Computed values

formula  symmetry  theory  remark  ΔE_RPA = E(FM) − E(lowest antiparallel order) [meV per magnetic atom]
V3O5  P2/c  derived from the RPA on the spins' coupling (on r²SCAN+U's orbitals)  too small to rank the orders  -1